Mn2Pd4AlSn (space group R-3m), (01-12) facet / DFT (r2SCAN) / WF 3.86 eV
KRh2Sb2 (space group Pnma) / r2SCAN+rVV10 / computed band gap Eg 0.00 eV
Ti8C3N2 (space group C2/m), pair: C N / a learned potential / lowest energy to swap two atoms with a machine-learned force field (MLFF-optimized cells, not reoptimized by DFT) 0.01 eV / E(lowest other ordering) − E(crystal) from an ML potential (ML-relaxed cells without DFT relaxation, smallest cells only unless clearly negative in another) -5 meV/atom
Na2CdGe2S6 (space group Cc) / HSEsol / computed Eg^dir 3.43 eV
CrSnSbO6 (space group P-31c) / r2SCAN+U / largest sphere-integrated spin magnetisation 2.42 μ_B
Ba2GeBr6 (space group P21/c) / r2SCAN+rVV10 / computed band gap Eg 3.26 eV
Rb3NpGe2O8 (space group C2/m) / DFT (r2SCAN) / hull distance 39 meV/atom / cohesive energy 4.91 eV per atom / ρ 5.24 g/cm3 / ΔHf (incl. SOC) -2.271 eV per atom
stibiocolumbite (NbSbO4), Sn atom occupying a Sb lattice site / r2SCAN with HSE06 band edges (remark: further charges may be stable) / charge-state transition level (−1/+1) referenced to the VBM 1.46 eV / charge-state transition level (−1/+1) under the CBM 2.27 eV
Al3Zr electrode on a-Al2O3 / DFT (r2SCAN) (remark: a learned potential made the glass) / work function Φ of the detached electrode 4.11 eV / rigid work of separation 1.59 J/m²
CaAl12Si4O27 (space group P-3) / DFT (r2SCAN) / rms thermal displacement of O atoms parallel to c at 298 K 0.061 Å / O RMS displacement ⊥ c at 298 K 0.059 Å
C30H30CoF6N6O2 (space group P-1) / r2SCAN+rVV10 shifted to the HSE06 gap / refractive index (589 nm, 47° from c) 1.64 / refractive index at 589 nm for light polarized at 47° to b 1.68 / 589 nm refractive index along an indicatrix axis inclined at 37° to a 1.84
Hf2V3Ru (space group R-3m) / DFT (r2SCAN) / average net Bader charge per Hf atom 1.18 e / average net Bader charge per V atom -0.02 e / average net Bader charge per Ru atom -2.29 e
Sr8MgPt2 (space group C2/m) / DFT (r2SCAN) / bulk resistivity times mean free path along the axis where the product is largest 38.3 ×10⁻¹⁶ Ω m²
ScGe2TaO8 (space group I-4m2), (100) facet, top layer O, then O and ScGe2TaO4, from the bulk band edges / hybrid DFT (HSE06) / surface IP 8.90 eV
Ag2Cr2TiSe6 (space group P-31m) / DFT (r2SCAN) / hull distance 15 meV/atom / cohesive energy 3.72 eV per atom / ρ 6.01 g/cm3
ordered ZnGa0.8Al0.2 (space group Pmmn) / DFT (r2SCAN) / bare conduction-electron plasma energy Ep 6.32 eV / smallest principal Drude plasma energy ħω_p 5.82 eV / lowest plasmon frequency 13.51 eV / −ε′/ε″ (633 nm) 1.4 / solar absorptance at zero transmittance 15 % / T_vis of a 10 nm film 10 %